Computed values

Compound; Symmetry; Case; Functional; Remark; Result
Y2ZnS4; Fd-3m; holes; HSE06 + SOC; -; (PF/τ)_max (300 K, abs(S) ≥ 100 μV/K) 9.9 ×10¹⁰ W/(m K² s)
In₂SiS₃; P-1; conduction electrons; HSE06 + SOC; -; (PF/τ)_max (300 K, abs(S) ≥ 100 μV/K) 12 ×10¹⁰ W/(m K² s)
Ga2Te5; Cmc21; holes; r2SCAN + SOC; The undoped crystal's own electrons and holes change the coefficient by 10 μV/K or more up to 10¹⁹ per cm³ at 900 K, and the second set's often at heavier doping and lower temperature too. Those values hang on the gap, and on giving electrons and holes the same relaxation time. r2SCAN usually makes a gap too narrow; "peak thermoelectric power factor per relaxation time at 300 K 22 ×10¹⁰ W/(m K² s); peak thermoelectric power factor per relaxation time at 600 K 36 ×10¹⁰ W/(m K² s); peak thermoelectric power factor per relaxation time at 900 K 44 ×10¹⁰ W/(m K² s)"
Sb2Te2S; R-3m; holes; HSE06 + SOC; -; (PF/τ)_max (300 K, abs(S) ≥ 100 μV/K) 1.1 ×10¹⁰ W/(m K² s)
PdTeI₂; P-1; conduction electrons; r2SCAN + SOC; The undoped crystal's own electrons and holes change the coefficient by 10 μV/K or more up to 10¹⁸ per cm³ at 300 K, up to 10¹⁹ at 600 K and up to 10²⁰ at 900 K, and the second set's often at heavier doping and lower temperature too. Those values hang on the gap, and on giving electrons and holes the same relaxation time. r2SCAN usually makes a gap too narrow. HSE06 gives these bands a gap of 0.49 eV; "(PF/τ)_max (300 K, abs(S) ≥ 100 μV/K) 5.2 ×10¹⁰ W/(m K² s); (PF/τ)_max (600 K, abs(S) ≥ 100 μV/K) 27 ×10¹⁰ W/(m K² s)"
AlF₃; P4/mbm; conduction electrons; HSE06 + SOC; -; "peak thermoelectric power factor per relaxation time at 300 K 3.1 ×10¹⁰ W/(m K² s); peak thermoelectric power factor per relaxation time at 600 K 9.3 ×10¹⁰ W/(m K² s)"
Ca₃WO₆; C2/m; hole carriers; r2SCAN + SOC; The holes are so heavy that they may hop rather than move in bands, which the calculation assumes; "peak thermoelectric power factor per relaxation time at 300 K 19 ×10¹⁰ W/(m K² s); peak thermoelectric power factor per relaxation time at 600 K 23 ×10¹⁰ W/(m K² s); peak thermoelectric power factor per relaxation time at 900 K 24 ×10¹⁰ W/(m K² s)"
Cu2Al2SeS3; C2; electrons; r2SCAN + SOC; -; "(PF/τ)_max (300 K, abs(S) ≥ 100 μV/K) 2.3 ×10¹⁰ W/(m K² s); (PF/τ)_max (600 K, abs(S) ≥ 100 μV/K) 18 ×10¹⁰ W/(m K² s); (PF/τ)_max (900 K, abs(S) ≥ 100 μV/K) 39 ×10¹⁰ W/(m K² s)"
ZnO; -; hole carriers; HSE06 + SOC; -; (PF/τ)_max (300 K, abs(S) ≥ 100 μV/K) 13 ×10¹⁰ W/(m K² s)
SrIn2P2; R-3m; electrons; r2SCAN + SOC; The undoped crystal's own electrons and holes change the coefficient by 10 μV/K or more up to 10¹⁸ per cm³ at 900 K, and the second set's often at heavier doping and lower temperature too. Those values hang on the gap, and on giving electrons and holes the same relaxation time. r2SCAN usually makes a gap too narrow. HSE06 gives these bands a gap of 0.95 eV; (PF/τ)_max (300 K, abs(S) ≥ 100 μV/K) 30 ×10¹⁰ W/(m K² s)
CuAlTeS; Cc; holes; HSE06 + SOC; -; (PF/τ)_max (300 K, abs(S) ≥ 100 μV/K) 4.3 ×10¹⁰ W/(m K² s)
AgBiO₂; P2₁/m; hole carriers; HSE06 + SOC; -; "peak thermoelectric power factor per relaxation time at 300 K 20 ×10¹⁰ W/(m K² s); peak thermoelectric power factor per relaxation time at 600 K 47 ×10¹⁰ W/(m K² s); peak thermoelectric power factor per relaxation time at 900 K 63 ×10¹⁰ W/(m K² s)"
MgCdGe₂As₄; I-4; hole carriers; HSE06 + SOC; -; "(PF/τ)_max (300 K, abs(S) ≥ 100 μV/K) 6.8 ×10¹⁰ W/(m K² s); (PF/τ)_max (600 K, abs(S) ≥ 100 μV/K) 26 ×10¹⁰ W/(m K² s)"
Na₂Al(OH)₄Cl; P4/nmm; hole carriers; HSE06 + SOC; -; "peak thermoelectric power factor per relaxation time at 300 K 10 ×10¹⁰ W/(m K² s); peak thermoelectric power factor per relaxation time at 600 K 15 ×10¹⁰ W/(m K² s); peak thermoelectric power factor per relaxation time at 900 K 16 ×10¹⁰ W/(m K² s)"
ZrS₃; Cmcm; hole carriers; HSE06 + SOC; -; "peak thermoelectric power factor per relaxation time at 300 K 11 ×10¹⁰ W/(m K² s); peak thermoelectric power factor per relaxation time at 600 K 32 ×10¹⁰ W/(m K² s); peak thermoelectric power factor per relaxation time at 900 K 48 ×10¹⁰ W/(m K² s)"
NaLuS2; R-3m; electrons; HSE06 + SOC; -; "peak thermoelectric power factor per relaxation time at 300 K 13 ×10¹⁰ W/(m K² s); peak thermoelectric power factor per relaxation time at 600 K 35 ×10¹⁰ W/(m K² s); peak thermoelectric power factor per relaxation time at 900 K 63 ×10¹⁰ W/(m K² s)"
VN; I4₁md; hole carriers; HSE06 + SOC; -; "peak thermoelectric power factor per relaxation time at 300 K 6.7 ×10¹⁰ W/(m K² s); peak thermoelectric power factor per relaxation time at 600 K 20 ×10¹⁰ W/(m K² s); peak thermoelectric power factor per relaxation time at 900 K 36 ×10¹⁰ W/(m K² s)"
SrMoO4; Cmcm; electrons; r2SCAN + SOC; -; "peak thermoelectric power factor per relaxation time at 300 K 5.0 ×10¹⁰ W/(m K² s); peak thermoelectric power factor per relaxation time at 600 K 12 ×10¹⁰ W/(m K² s); peak thermoelectric power factor per relaxation time at 900 K 18 ×10¹⁰ W/(m K² s)"
AsSe₂; C2/m; hole carriers; HSE06 + SOC; -; (PF/τ)_max (600 K, abs(S) ≥ 100 μV/K) 26 ×10¹⁰ W/(m K² s)
Ag2ZnSiS4; Pc; electrons; HSE06 + SOC; -; "peak thermoelectric power factor per relaxation time at 300 K 2.0 ×10¹⁰ W/(m K² s); peak thermoelectric power factor per relaxation time at 600 K 5.4 ×10¹⁰ W/(m K² s); peak thermoelectric power factor per relaxation time at 900 K 9.5 ×10¹⁰ W/(m K² s)"
Cs2GeF6; Fm-3m; holes; r2SCAN + SOC; The holes are so heavy that they may hop rather than move in bands, which the calculation assumes; "peak thermoelectric power factor per relaxation time at 300 K 1.4 ×10¹⁰ W/(m K² s); peak thermoelectric power factor per relaxation time at 600 K 0.91 ×10¹⁰ W/(m K² s); peak thermoelectric power factor per relaxation time at 900 K 0.90 ×10¹⁰ W/(m K² s)"
ThCr2Si2-type BaZn₂P₂; -; hole carriers; HSE06 + SOC; -; "peak thermoelectric power factor per relaxation time at 300 K 8.6 ×10¹⁰ W/(m K² s); peak thermoelectric power factor per relaxation time at 600 K 34 ×10¹⁰ W/(m K² s); peak thermoelectric power factor per relaxation time at 900 K 66 ×10¹⁰ W/(m K² s)"
inverse spinel MgIn₂O₄; Imma; hole carriers; r2SCAN + SOC; -; "peak thermoelectric power factor per relaxation time at 300 K 29 ×10¹⁰ W/(m K² s); peak thermoelectric power factor per relaxation time at 600 K 41 ×10¹⁰ W/(m K² s); peak thermoelectric power factor per relaxation time at 900 K 45 ×10¹⁰ W/(m K² s)"
ordered GeTe₀.₇₅S₀.₂₅; P2/c; hole carriers; r2SCAN + SOC; The undoped crystal's own electrons and holes change the coefficient by 10 μV/K or more up to 10¹⁸ per cm³ at 600 K and up to 10¹⁹ at 900 K, and the second set's often at heavier doping and lower temperature too. Those values hang on the gap, and on giving electrons and holes the same relaxation time. r2SCAN usually makes a gap too narrow. HSE06 gives these bands a gap of 0.65 eV; "peak thermoelectric power factor per relaxation time at 300 K 29 ×10¹⁰ W/(m K² s); peak thermoelectric power factor per relaxation time at 600 K 76 ×10¹⁰ W/(m K² s); peak thermoelectric power factor per relaxation time at 900 K 110 ×10¹⁰ W/(m K² s)"
C8H4N4O2Pb; C2221; holes; HSE06 + SOC; The holes are so heavy that they may hop rather than move in bands, which the calculation assumes; "peak thermoelectric power factor per relaxation time at 300 K 5.8 ×10¹⁰ W/(m K² s); peak thermoelectric power factor per relaxation time at 600 K 5.7 ×10¹⁰ W/(m K² s); peak thermoelectric power factor per relaxation time at 900 K 7.4 ×10¹⁰ W/(m K² s)"
Cs₂(N₃)Br; P4/mbm; conduction electrons; r2SCAN + SOC; -; "(PF/τ)_max (300 K, abs(S) ≥ 100 μV/K) 3.7 ×10¹⁰ W/(m K² s); (PF/τ)_max (600 K, abs(S) ≥ 100 μV/K) 14 ×10¹⁰ W/(m K² s)"
delta-GeS₂; -; hole carriers; r2SCAN + SOC; -; "peak thermoelectric power factor per relaxation time at 300 K 9.6 ×10¹⁰ W/(m K² s); peak thermoelectric power factor per relaxation time at 600 K 9.8 ×10¹⁰ W/(m K² s); peak thermoelectric power factor per relaxation time at 900 K 9.7 ×10¹⁰ W/(m K² s)"
SrHfO₃; R-3c; conduction electrons; HSE06 + SOC; -; "peak thermoelectric power factor per relaxation time at 300 K 8.5 ×10¹⁰ W/(m K² s); peak thermoelectric power factor per relaxation time at 600 K 31 ×10¹⁰ W/(m K² s); peak thermoelectric power factor per relaxation time at 900 K 62 ×10¹⁰ W/(m K² s)"
BaAg2SiTe3S; Cm; holes; HSE06 + SOC; -; "(PF/τ)_max (300 K, abs(S) ≥ 100 μV/K) 2.6 ×10¹⁰ W/(m K² s); (PF/τ)_max (600 K, abs(S) ≥ 100 μV/K) 7.5 ×10¹⁰ W/(m K² s); (PF/τ)_max (900 K, abs(S) ≥ 100 μV/K) 23 ×10¹⁰ W/(m K² s)"
double perovskite Ba₂ScNbO₆; -; hole carriers; HSE06 + SOC; -; "peak thermoelectric power factor per relaxation time at 300 K 36 ×10¹⁰ W/(m K² s); peak thermoelectric power factor per relaxation time at 600 K 66 ×10¹⁰ W/(m K² s); peak thermoelectric power factor per relaxation time at 900 K 82 ×10¹⁰ W/(m K² s)"
LaAg₃Se₃; R-3; conduction electrons; r2SCAN + SOC; -; "peak thermoelectric power factor per relaxation time at 300 K 1.8 ×10¹⁰ W/(m K² s); peak thermoelectric power factor per relaxation time at 600 K 4.9 ×10¹⁰ W/(m K² s); peak thermoelectric power factor per relaxation time at 900 K 8.5 ×10¹⁰ W/(m K² s)"
sinoite (Si₂ON₂); -; hole carriers; r2SCAN + SOC; -; "peak thermoelectric power factor per relaxation time at 300 K 8.6 ×10¹⁰ W/(m K² s); peak thermoelectric power factor per relaxation time at 600 K 24 ×10¹⁰ W/(m K² s); peak thermoelectric power factor per relaxation time at 900 K 36 ×10¹⁰ W/(m K² s)"